GdFeB4 (Pbam, no. 55) / r²SCAN / Young's modulus: 415 GPa
melt-quenched amorphous Si40N55H5 (2.577 g/cm3) / r²SCAN+rVV10 (remark: a learned potential made the glass) / Young's modulus: 208 GPa / mean coordination: 3.64 / mean bond length: 1.818 Å / formation energy: -0.987 eV/atom / pressure: -10 GPa
Ag4GaAl8 (Pm) / r²SCAN / Young's modulus: 60.6 GPa / Poisson ratio: 0.38 / density: 5.40 g/cm³ / hydrostatic bulk modulus: 79.6 GPa / bulk over shear modulus: 3.75
melt-quenched amorphous B61N39 (2.630 g/cm3) / r²SCAN+rVV10 (remark: a learned potential made the glass) / Young's modulus: 351.196 GPa / mean coordination: 3.765 / mean bond length: 1.575 Å / formation energy: -0.644 eV/atom / pressure: 2.295 GPa
melt-quenched amorphous Si46N54 (2.365 g/cm3) / r²SCAN+rVV10 (remark: a learned potential made the glass) / Young's modulus: 160.520 GPa / mean bond length: 1.790 Å / formation energy: -0.867 eV/atom / pressure: -7.903 GPa
melt-quenched amorphous Si57C37H6 (2.329 g/cm3) / r²SCAN+rVV10 (remark: a learned potential made the glass) / Young's modulus: 160.471 GPa / mean bond length: 2.022 Å / formation energy: 0.250 eV/atom / pressure: -7.096 GPa
quadruple perovskite LaCu3Cr4O12 / r²SCAN+U / Young's modulus: 313 GPa
melt-quenched amorphous Si61N39 (2.563 g/cm3) / r²SCAN+rVV10 (remark: a learned potential made the glass) / Young's modulus: 172.145 GPa / mean coordination: 3.563 / mean bond length: 1.969 Å / formation energy: -0.597 eV/atom / pressure: -2.940 GPa